Simulation summary

When Nb1 Pb1 S2 (space group P63/mmc) is calculated with r2SCAN, the unscreened plasma energy of free electrons is 4.41 eV, the least unscreened plasma energy over polarisations is 2.63 eV, the lowest plasmon is 8.91 eV, the sunlight absorbed by an opaque piece is 52 %, the daylight through a 10 nm film is 38 % and the width of hyperbolic range is 0.37 eV.
When TiRhCu (space group Pnma) is calculated with r2SCAN, the unscreened plasma energy of free electrons is 3.15 eV, the least unscreened plasma energy over polarisations is 2.90 eV, the lowest plasmon is 13.07 eV, the sunlight absorbed by an opaque piece is 43 %, the daylight through a 10 nm film is 18 % and the width of hyperbolic range is 0.00 eV.
When Y1 Zn10 Zr1 (space group Pmmm) is calculated with r2SCAN, the unscreened plasma energy of free electrons is 3.82 eV, the least unscreened plasma energy over polarisations is 3.57 eV, the lowest plasmon is 12.71 eV, the sunlight absorbed by an opaque piece is 44 %, the daylight through a 10 nm film is 20 % and the width of hyperbolic range is 0.00 eV.
We ran r2SCAN on Cu2 Sn1 Y2 (space group Immm) and found that its unscreened plasma energy of free electrons is 3.65 eV, its least unscreened plasma energy over polarisations is 3.09 eV, its lowest plasmon is 13.13 eV, its plasmonic quality −ε1/ε2 at 633 nm is 0.40, its sunlight absorbed by an opaque piece is 44 % and its daylight through a 10 nm film is 35 %.
When Hf1 Sb1 Se4 (space group C2/m) is calculated with r²SCAN+rVV10, the unscreened plasma energy of free electrons is 2.76 eV, the least unscreened plasma energy over polarisations is 1.30 eV, the lowest plasmon is 18.77 eV, the interband onset is 0.66 eV, the sunlight absorbed by an opaque piece is 68 % and the daylight through a 10 nm film is 46 %.
When Ba2Pt6CuSi (space group R-3m) is calculated with r2SCAN, the unscreened plasma energy of free electrons is 2.59 eV, the least unscreened plasma energy over polarisations is 1.14 eV, the lowest plasmon is 21.50 eV, the plasmonic quality −ε1/ε2 at 633 nm is 0.04, the sunlight absorbed by an opaque piece is 44 % and the daylight through a 10 nm film is 26 %.
When LaAg5Al2 (space group Immm) is calculated with r2SCAN, the unscreened plasma energy of free electrons is 5.06 eV, the least unscreened plasma energy over polarisations is 4.53 eV, the lowest plasmon is 9.12 eV, the plasmonic quality −ε1/ε2 at 633 nm is 1.2, the sunlight absorbed by an opaque piece is 29 % and the daylight through a 10 nm film is 37 %.
We ran r2SCAN on As3 Ca2 Pd4 Sb1 (space group P-4m2) and found that its unscreened plasma energy of free electrons is 4.02 eV, its lowest plasmon is 14.20 eV, its plasmonic quality −ε1/ε2 at 633 nm is 0.87, its sunlight absorbed by an opaque piece is 39 %, its daylight through a 10 nm film is 53 % and its width of hyperbolic range is 0.00 eV.
When Sr2Ru2BP2 (space group C2/m) is calculated with r2SCAN, the unscreened plasma energy of free electrons is 3.40 eV, the least unscreened plasma energy over polarisations is 1.51 eV, the lowest plasmon is 15.72 eV, the sunlight absorbed by an opaque piece is 57 %, the daylight through a 10 nm film is 38 % and the width of hyperbolic range is 0.33 eV.
We ran r2SCAN on Cu6 Ni5 Zn1 (space group Cmmm) and found that its unscreened plasma energy of free electrons is 4.71 eV, its least unscreened plasma energy over polarisations is 4.58 eV, its lowest plasmon is 13.27 eV, its plasmonic quality −ε1/ε2 at 633 nm is 0.54, its sunlight absorbed by an opaque piece is 33 % and its daylight through a 10 nm film is 27 %.
When Zr3NiGe3 (space group C2/m) is calculated with r2SCAN, the unscreened plasma energy of free electrons is 2.24 eV, the least unscreened plasma energy over polarisations is 2.01 eV, the lowest plasmon is 17.69 eV, the sunlight absorbed by an opaque piece is 47 %, the daylight through a 10 nm film is 26 % and the width of hyperbolic range is 0.00 eV.
We ran r2SCAN on Ge2 S3 Te1 Y6 (space group C2/m) and found that its unscreened plasma energy of free electrons is 3.51 eV, its least unscreened plasma energy over polarisations is 2.83 eV, its lowest plasmon is 16.38 eV, its sunlight absorbed by an opaque piece is 62 %, its daylight through a 10 nm film is 47 % and its width of hyperbolic range is 0.00 eV.
When In2 Ir2 Zn1 (space group C2/c) is calculated with r2SCAN, the unscreened plasma energy of free electrons is 3.15 eV, the least unscreened plasma energy over polarisations is 2.43 eV, the lowest plasmon is 13.67 eV, the plasmonic quality −ε1/ε2 at 633 nm is 0.09, the sunlight absorbed by an opaque piece is 45 % and the daylight through a 10 nm film is 28 %.
We ran r2SCAN on MgV4AlC2 (space group P-6m2) and found that its unscreened plasma energy of free electrons is 2.87 eV, its least unscreened plasma energy over polarisations is 1.86 eV, its lowest plasmon is 13.19 eV, its sunlight absorbed by an opaque piece is 47 %, its daylight through a 10 nm film is 25 % and its width of hyperbolic range is 0.00 eV.
When Cu1 La2 Pd3 Si4 (space group P-4m2) is calculated with r2SCAN, the unscreened plasma energy of free electrons is 4.82 eV, the least unscreened plasma energy over polarisations is 3.68 eV, the lowest plasmon is 15.05 eV, the plasmonic quality −ε1/ε2 at 633 nm is 0.09, the sunlight absorbed by an opaque piece is 42 % and the daylight through a 10 nm film is 36 %.
When Ca1 Sc4 Zn5 (space group P4/mmm) is calculated with r2SCAN, the unscreened plasma energy of free electrons is 3.94 eV, the least unscreened plasma energy over polarisations is 2.71 eV, the lowest plasmon is 12.86 eV, the sunlight absorbed by an opaque piece is 46 %, the daylight through a 10 nm film is 31 % and the width of hyperbolic range is 0.00 eV.
We ran r2SCAN on Mo1 Ni2 Pd1 (space group Pmmm) and found that its unscreened plasma energy of free electrons is 5.43 eV, its least unscreened plasma energy over polarisations is 4.47 eV, its lowest plasmon is 9.26 eV, its plasmonic quality −ε1/ε2 at 633 nm is 0.00, its sunlight absorbed by an opaque piece is 32 % and its daylight through a 10 nm film is 10 %.
When Ga1 In4 Pd1 (space group I41/amd) is calculated with r2SCAN, the unscreened plasma energy of free electrons is 6.37 eV, the least unscreened plasma energy over polarisations is 6.29 eV, the lowest plasmon is 11.96 eV, the plasmonic quality −ε1/ε2 at 633 nm is 0.65, the sunlight absorbed by an opaque piece is 24 % and the daylight through a 10 nm film is 14 %.
When Al2 C1 Ir1 Ta3 (space group Fd-3m) is calculated with r2SCAN, the unscreened plasma energy of free electrons is 2.60 eV, the lowest plasmon is 20.57 eV, the sunlight absorbed by an opaque piece is 43 %, the daylight through a 10 nm film is 24 % and the mean interband ε2 from 800 to 2500 nm is 43.
We ran r²SCAN+rVV10 on Au1 Ru1 Te4 (space group P2/m) and found that its unscreened plasma energy of free electrons is 2.19 eV, its least unscreened plasma energy over polarisations is 1.15 eV, its lowest plasmon is 18.09 eV, its sunlight absorbed by an opaque piece is 49 %, its daylight through a 10 nm film is 27 % and its width of hyperbolic range is 0.00 eV.
We ran r2SCAN on Ca2 P7 Pd12 (space group P-3) and found that its unscreened plasma energy of free electrons is 2.58 eV, its least unscreened plasma energy over polarisations is 2.32 eV, its lowest plasmon is 16.62 eV, its plasmonic quality −ε1/ε2 at 633 nm is 0.23, its sunlight absorbed by an opaque piece is 44 % and its daylight through a 10 nm film is 33 %.
When As1 C2 Ta3 (space group P63/mmc) is calculated with r2SCAN, the unscreened plasma energy of free electrons is 4.31 eV, the least unscreened plasma energy over polarisations is 3.85 eV, the lowest plasmon is 22.48 eV, the plasmonic quality −ε1/ε2 at 633 nm is 0.23, the sunlight absorbed by an opaque piece is 35 % and the daylight through a 10 nm film is 17 %.
When Au1 Cu1 Sc2 (space group Fm-3m) is calculated with r2SCAN, the unscreened plasma energy of free electrons is 4.79 eV, the lowest plasmon is 12.50 eV, the plasmonic quality −ε1/ε2 at 633 nm is 0.59, the sunlight absorbed by an opaque piece is 41 %, the daylight through a 10 nm film is 61 % and the mean interband ε2 from 800 to 2500 nm is 20.
When Ga1 Sn1 V6 (space group Pm-3) is calculated with r2SCAN, the unscreened plasma energy of free electrons is 1.92 eV, the lowest plasmon is 18.61 eV, the sunlight absorbed by an opaque piece is 43 %, the daylight through a 10 nm film is 16 % and the mean interband ε2 from 800 to 2500 nm is 42.
When Bi2 Pd15 Sr2 (space group R-3m) is calculated with r2SCAN, the unscreened plasma energy of free electrons is 2.21 eV, the least unscreened plasma energy over polarisations is 2.16 eV, the plasmonic quality −ε1/ε2 at 633 nm is 0.31, the sunlight absorbed by an opaque piece is 36 %, the daylight through a 10 nm film is 23 % and the width of hyperbolic range is 0.00 eV.
We ran r2SCAN on Al1 Ga12 Y4 (space group Im-3m) and found that its unscreened plasma energy of free electrons is 4.78 eV, its lowest plasmon is 14.13 eV, its plasmonic quality −ε1/ε2 at 633 nm is 0.53, its sunlight absorbed by an opaque piece is 28 %, its daylight through a 10 nm film is 14 % and its mean interband ε2 from 800 to 2500 nm is 59.
We ran r2SCAN on Al7 Ni2 Sr3 (space group R-3m) and found that its unscreened plasma energy of free electrons is 4.28 eV, its least unscreened plasma energy over polarisations is 4.07 eV, its lowest plasmon is 13.12 eV, its plasmonic quality −ε1/ε2 at 633 nm is 0.22, its sunlight absorbed by an opaque piece is 38 % and its daylight through a 10 nm film is 31 %.
We ran r2SCAN on Al1 Ca1 Cu2 Ga1 (space group Imm2) and found that its unscreened plasma energy of free electrons is 6.68 eV, its least unscreened plasma energy over polarisations is 6.02 eV, its lowest plasmon is 13.20 eV, its plasmonic quality −ε1/ε2 at 633 nm is 1.2, its sunlight absorbed by an opaque piece is 29 % and its daylight through a 10 nm film is 39 %.
We ran r2SCAN on Ca4Cu3Ge (space group Pmm2) and found that its unscreened plasma energy of free electrons is 3.24 eV, its least unscreened plasma energy over polarisations is 2.08 eV, its lowest plasmon is 10.97 eV, its plasmonic quality −ε1/ε2 at 633 nm is 0.40, its sunlight absorbed by an opaque piece is 43 % and its daylight through a 10 nm film is 42 %.
We ran r2SCAN on Pr1 Pt1 Si1 (space group I41md) and found that its unscreened plasma energy of free electrons is 3.47 eV, its least unscreened plasma energy over polarisations is 3.33 eV, its lowest plasmon is 14.37 eV, its plasmonic quality −ε1/ε2 at 633 nm is 0.32, its sunlight absorbed by an opaque piece is 45 % and its daylight through a 10 nm film is 43 %.
When As1 C1 Ta2 (space group P63/mmc) is calculated with r2SCAN, the unscreened plasma energy of free electrons is 5.44 eV, the least unscreened plasma energy over polarisations is 5.24 eV, the lowest plasmon is 22.35 eV, the sunlight absorbed by an opaque piece is 43 %, the daylight through a 10 nm film is 23 % and the width of hyperbolic range is 0.00 eV.
When Au2AgIn (space group I4/mmm) is calculated with r2SCAN, the unscreened plasma energy of free electrons is 8.71 eV, the least unscreened plasma energy over polarisations is 8.60 eV, the plasmonic quality −ε1/ε2 at 633 nm is 1.3, the sunlight absorbed by an opaque piece is 19 %, the daylight through a 10 nm film is 30 % and the width of hyperbolic range is 0.00 eV.